DFT results

We ran r2SCAN on Ni4InSb12 (Im-3, no. 204) and found that its quadrupole asymmetry parameter for antimony is 0.72, its Sb quadrupolar coupling constant C_Q (absolute value) is 135 MHz and its highest Sb NQR frequency is 37.4 MHz.
When TmPt2Si2 (I4/mmm, no. 139) is calculated with r2SCAN, the quadrupole asymmetry parameter for silicon is 0.00.